Computed values

compound  space group  method  result
CaF6LiNi  No. 163  r2SCAN+U  effective hole mass parallel to the ab plane 8.9 mₑ
Hf2SnZr  No. 123  r2SCAN  optical reflectivity R at 450 nm 50 %; optical reflectivity R at 550 nm 46 %; optical reflectivity R at 633 nm 58 %; optical reflectivity R at 650 nm 61 %